With PBEsol, we obtain for silver copper sulfide (Cmcm, No. 63) (under biaxial strain of -2% in the (001) plane) a strain energy of 8.077 meV per atom and a mean in-plane stress σ$_{∥}$ (positive = tensile) of -3.694 GPa.
Calculations on wurtzite cadmium telluride (P6$_{3}$mc, No. 186) with PBEsol yield a direction-averaged hole mass m$_{h}$ (harmonic mean) of 0.167 m0. Measurements on CdTe (zincblende, F-43m) find a hole mass of 0.66 m_e (77 K).
With r²SCAN+rVV10, we obtain for ruthenium diboride-type RuB$_{2}$(210) with a RuAl(110) overlayer (remark: this method failed its lab check) a work of separation of 3.81 J/m², a work of adhesion (limited to the metal's work of cohesion) of 3.81 J/m² and a Young–Dupré contact angle of 66 deg.
Calculations on V2C (Pbcn) with r2SCAN yield a free-carrier plasma frequency of 2.50 eV, an rms Fermi velocity ⟨v_F²⟩^(1/2) of 2.37 ×10⁵ m/s, a ρλ of 19.8 ×10⁻¹⁶ Ω m², a lowest plasma frequency ω$_{p}$ of 2.06 eV, a largest intraband plasma frequency of 2.75 eV and a best-axis ρλ of 17.1 ×10⁻¹⁶ Ω m².
With HSE06, we obtain for 2H-molybdenum ditelluride (2 GPa) a calculated band gap E$_{g}$ of 1.03 eV. In the lab, MoTe2 (P63/mmc) at ambient pressure shows a band gap of 1.0 eV (single crystal, resistivity versus temperature).
With PBEsol, we obtain for Cd4ZnS3Te2 (R3m) a wavenumber of the lowest-lying optical phonon at the Brillouin zone centre (negative if imaginary) of 20.39 1/cm.
With r²SCAN+rVV10, we obtain for Cu1 Li1 S4 Sn1 Zn1 (100) (I-4, No. 82) a surface energy γ of 0.93 J/m².
With PBEsol, we obtain for B2 Pb1 S1 Se3 (C2, No. 5) a formation energy from the elements of -0.30 eV/atom.